Within DFT-r2SCAN, CuTiNS in R-3m is found to have a volume of the unit cell (hexagonal axes, Z = 6) of 306.5 Å³ and a volume per atom of 12.77 Å³.